Simulation summary

In₂Al₃Ga₃P₆Sb₂ in Cm, monoclinic
functional: SevenNet-0 (machine-learned potential)
unit cell volume: 773.2 Å³
number of formula units Z: 2

intermetallic Ta₅W₄Mo in P4/mmm, tetragonal
functional: EAM (force field)
volume of the unit cell: 167.6 Å³
number of formula units Z: 1

hexagonal WO3 in P6/mmm
functional: DFT-r2SCAN
conventional cell volume: 179.2 Å³
number of atoms in the cell: 12
volume per atom: 14.93 Å³

Ag₃BrI₂ in Imm2, orthorhombic
functional: PET-OMAD-S (machine-learned potential)
unit-cell volume (12 atoms): 385.2 Å³

intermetallic Ca₂IrRhAg in Cm, monoclinic
functional: DFT-PBEsol
volume of the unit cell (Z = 2): 206.5 Å³

LaNbSe4 in P2/c
functional: r2SCAN+rVV10
unit cell volume (Z = 2): 318.8 Å³
volume per atom: 26.57 Å³

rock salt PbSe in Fm3̄m, cubic
functional: GFN1-xTB (tight binding)
cell volume V (Z = 4): 207.9 Å³

Pb3GeSn2 in P3m1
functional: PET-OMat-S (machine-learned potential)
cell volume V (Z = 1): 226.7 Å³

Cd₃MgS₃Se in P3m1, trigonal
functional: PET-OMat-S (machine-learned potential)
volume of the conventional unit cell: 210.7 Å³
number of formula units Z: 1
volume per atom: 26.33 Å³

ordered MoAs₀.₅P₀.₅ in Pmm2, orthorhombic
functional: OFR2
unit cell volume: 182.2 Å³
number of atoms in the cell: 12
volume per atom: 15.19 Å³

CuAu-ordered Ga₂AsP in P4̄m2, tetragonal
functional: PBE+D3(BJ)
unit cell volume: 87.47 Å³
number of formula units Z: 1

Ag₂Cr₂TiSe₆ (silver chromium titanium selenide) in P3̄1m, trigonal
functional: DFT-PBEsol
conventional cell volume: 220.2 Å³
number of atoms in the cell: 11

V₆O₁₃ (vanadium oxide) in C2/m, monoclinic
functional: BEEF-vdW
volume of the conventional unit cell (Z = 2): 449.2 Å³
volume per atom: 11.82 Å³

Cu₂InGaO₄ (copper indium gallium oxide) in P3̄m1, trigonal
functional: WC
cell volume: 99.43 Å³
number of formula units Z: 1
volume per atom: 12.43 Å³

Pt₂PdNiGe₄ (platinum palladium nickel germanide) in Pm, monoclinic
functional: vdW-DF-cx
cell volume V (Z = 1): 126.1 Å³

SnSi₃Ge₄ in I4̄2m, tetragonal
functional: GFN1-xTB (tight binding)
conventional cell volume: 384.8 Å³
number of formula units Z: 2

intermetallic Ti₄VPd₃ in P4/mmm, tetragonal
functional: PET-MAD-S 1.6 (machine-learned potential)
conventional cell volume (Z = 1): 122.9 Å³

NbS₃Br in C2/m, monoclinic
functional: r2SCAN+rVV10
volume of the conventional unit cell (Z = 4): 437.4 Å³
volume per atom: 21.87 Å³

PtCu in C2
functional: DFT-r2SCAN
volume of the conventional unit cell: 218.0 Å³
number of atoms in the cell: 16

TiVMo₂N₂ (titanium vanadium molybdenum nitride) in Amm2, orthorhombic
functional: MACE-MPA-0 (machine-learned potential)
unit-cell volume: 142.7 Å³
number of atoms in the cell: 12

ScTaO4 in P-4m2
functional: MACE-MPA-0+D3(BJ) (machine-learned potential)
conventional cell volume (Z = 1): 63.10 Å³

intermetallic PtAl₃ in P6₃/mmc, hexagonal
functional: DFT-r2SCAN
unit cell volume: 125.8 Å³
number of formula units Z: 2

intermetallic Lu₂RuSn₂ in C2/m, monoclinic
functional: DFT-r2SCAN
volume of the unit cell (20 atoms): 459.2 Å³

Y₅S₇ (yttrium sulfide) in C2/m, monoclinic
functional: DFT-r2SCAN
volume of the conventional unit cell (Z = 2): 549.6 Å³